crystal  symmetry  functional  result
Sc4NiSi8  Pmm2  r2SCAN meta-GGA  number of electrons in occupied 3d states per Sc atom 2.1; Sc 3d-band center vs. EF (occupied states) -2.18 eV; number of electrons in occupied 3d states per Ni atom 8.9; Ni 3d-band center vs. EF (occupied states) -3.07 eV; number of electrons in occupied 3p states per Si atom 2.9; Si 3p-band center vs. EF (occupied states) -3.55 eV
interface between CoSi2 and Ge(110)  -  r2SCAN with HSE06 band edges  electron barrier height 0.591 eV; hole barrier height 0.0621 eV
orthorhombic RuCuAl  Cmmm, #65  r2SCAN meta-GGA  abs. cross section per particle volume (small sphere in water, 400–700 nm) 16 μm²/μm³; abs. cross section per particle volume (small sphere in water, 700–1350 nm) 5.5 μm²/μm³
Sc6PtZn5  Cmmm  r2SCAN meta-GGA  heat of formation -0.58 eV per atom